## monoclinic PdP2O6 in C2/c, monoclinic
r2SCAN meta-GGA results
mean electron mass: 4.40 electron masses

## orthorhombic TlBeB3O6 in Pna2_1, orthorhombic
r2SCAN meta-GGA results
volume: 12.1 Å³ per atom

## tetragonal BaSc3Ru2Ge in I4/mmm, tetragonal
r2SCAN meta-GGA results
shear modulus: 22 GPa
Young's modulus: 51 GPa

## tetragonal Li2Ti2CoRhSi2 in P-4m2, tetragonal
r2SCAN meta-GGA results
nearest neighbours (Li–Ti): 2.48 Å
nearest neighbours (Ti–Co): 2.48 Å
nearest neighbours (Li–Si): 2.50 Å
nearest neighbours (Rh–Si): 2.55 Å